## InAl2P3 (space group Cmc21)
GFN1-xTB (tight binding) results
unit cell volume (Z = 4): 550.9 Å³

## TaW2Ru2 (space group I4/mmm)
DFT-r2SCAN results
unit cell volume: 156.8 Å³
number of formula units Z: 2

## Ba4PbBi5 (space group C2/m)
r2SCAN+rVV10 results
unit-cell volume: 769.2 Å³
number of formula units Z: 2

## ordered FeSb0.5As0.5 (space group Pmmn)
DFT-r2SCAN results
unit-cell volume (8 atoms): 133.0 Å³

## Y2Co3Al (space group R-3m)
PET-OMat-S (machine-learned potential) results
cell volume V (hexagonal axes, 18 atoms): 288.5 Å³

## Ag2CdSnS2Se2 (space group Fmm2)
DFT-PBEsol results
unit cell volume: 813.7 Å³
number of atoms in the cell: 32

## La4YAs5 (space group I4/m)
r2SCAN+rVV10 results
conventional cell volume (20 atoms): 569.2 Å³
volume per atom: 28.46 Å³

## C5Si (space group P3m1)
PET-OMat-S (machine-learned potential) results
volume of the unit cell: 43.74 Å³
number of formula units Z: 1

## Au3Ta7O19 (space group P63/m)
DFT-HSE06 results
unit-cell volume (Z = 2): 700.6 Å³
volume per atom: 12.08 Å³

## nickel niobate (space group Pbcn)
revPBE+D3 results
remark: D3 may have made this false
volume of the unit cell: 401.4 Å³
number of formula units Z: 4

## HfZrSi2O8 (space group Immm)
DFT-r2SCAN results
conventional cell volume: 244.6 Å³
number of formula units Z: 2
volume per atom: 10.19 Å³

## PbDy2Te4 (space group P2/m)
DFT-r2SCAN results
unit-cell volume (7 atoms): 251.3 Å³
volume per atom: 35.90 Å³

## KSrTiTaO6 (space group Cm)
r2SCAN+rVV10 results
unit cell volume: 248.0 Å³
number of formula units Z: 2

## In5AlN6 (space group P31m)
PET-OMat-S (machine-learned potential) results
unit cell volume (Z = 1): 180.3 Å³
volume per atom: 15.02 Å³

## Zn2GeSiP4 (space group I-42m)
DFT-PBEsol results
unit cell volume: 306.6 Å³
number of formula units Z: 2

## hexagonal cadmium telluride
DFT-PBE results
cell volume: 145.5 Å³
number of formula units Z: 2

## In2Au4SbP (space group I4/mmm)
AM05 results
unit cell volume: 339.1 Å³
number of formula units Z: 2

## ScInGa2O6 (space group P-3m1)
DFT-PBEsol results
volume of the conventional unit cell (Z = 1): 112.8 Å³

## Hf4AuSi4 (space group C2/m)
DFT-r2SCAN results
conventional cell volume (Z = 2): 305.5 Å³

## Ca2ScNbO6 (space group P4/mmm)
DFT-r2SCAN results
unit cell volume (Z = 1): 129.2 Å³

## BaAl2HfO6 (space group P4/mmm)
SevenNet-l3i5 (machine-learned potential) results
conventional cell volume: 106.3 Å³
number of atoms in the cell: 10

## CoZn8 (space group P-62m)
DFT-PBEsol results
unit cell volume: 122.0 Å³
number of formula units Z: 1
volume per atom: 13.55 Å³

## K2Si2O5 (space group Pbcn)
DFT-HSE06 results
conventional cell volume: 597.6 Å³
number of atoms in the cell: 36
volume per atom: 16.60 Å³

## NbTi3C4 (space group Cmmm)
PET-OMat-S (machine-learned potential) results
unit cell volume (Z = 2): 168.3 Å³
volume per atom: 10.52 Å³